Crystal  Symmetry  System  Theory  Remark  Result
MoO8RbS2  P-3, trigonal  -  r²SCAN+U  -  other spins edge below the valence band top 1.40 eV; other spins edge above the conduction band bottom 0.17 eV
P63/m PrBr3(10-10) on R3m InGaZnO4(11-20)  -  -  r²SCAN+rVV10 with HSE06 band edges  4f levels left out  valence offset (film less substrate) 0.0859 eV; conduction offset (film less substrate) 1.41 eV
Hf3S8W  P-6m2, hexagonal  -  r²SCAN-L  doubtful: it includes the strain energy of another functional's geometry  formation energy -1.33 eV per atom
NpO6Rb2Y2  C2/m, monoclinic  -  HSE06  -  calculated least direct gap 3.62 eV
Al4BaS7  Pmn21, orthorhombic  Si dopant on an Al site (Si_Al), on the 4b lattice site at 0.12, 0.67, 0.4  r²SCAN with HSE06 band edges  -  emission width at 300 K (hole capture at charge 0) 0.68 eV
Cu2FeIn4  I4/mmm, tetragonal  -  PBEsol  not the ground state  transverse speed of sound in a polycrystal 2.078 km/s; elastic Debye temperature 266.2 K
Ba7AuSb2O2  I4/mmm  -  r²SCAN+rVV10  -  sizes of spin moments (with spin-orbit coupling, Au) 0.34 μB
CSiTa2  P63/mmc, hexagonal  using the Ta2GaC cell parameters  LDA  -  density of states within about 0.2 eV of the Fermi level 0.475 states/eV per atom
I-42d CdSnAs2(110) covered by Pmmn RuB2(001)  -  -  r²SCAN+rVV10  -  shortest distance across 2.08 Å; interface dipole -1.28 eV
Au7Pt2  P-62m, hexagonal  -  r2SCAN  -  interband ε2 (3 eV) 9.8; interband ε2 (5 eV) 5.4
LaOSe2Te  P4/nmm, tetragonal  (100)-oriented surface, 8.2 Å slab  BEEF-vdW  -  work function 4.73 eV
Mn3Nb5  Im-3m, cubic  double counting: fixed, bands: pbesol, kelvin: 600  PBEsol+DMFT at 600 K with a fixed double counting  -  magnetic ions' share of the states at the poorer edge of the gap by DMFT, taken as 0 if there is no gap or a wide band sets it 0.00 %